ZnBeTe2 in I-42d; r2SCAN meta-GGA; density 5.37 g/cc; decomposition energy ΔE$_{d}$ (compound minus competing phases) 7 meV/atom; cohesive energy (E$_{coh}$) 2.96 eV/atom
Co$_{2}$Ba$_{2}$Ge$_{2}$N in No. 2; r2SCAN meta-GGA; relative change in magnetic moment per unit volumetric strain, (dM/M)/(dV/V) 2.47; hydrostatic bulk modulus 50.4 GPa